PET-OMAD-S+D3(BJ) (machine-learned potential) gives Ba2Cu2Cd2S5 (C2/m) a volume of the unit cell (Z = 2) of 464.8 Å³.

PET-OMat-S (machine-learned potential) gives PtAl4Ga (P4/mmm) a volume of the unit cell of 107.9 Å³ and a number of atoms in the cell of 6.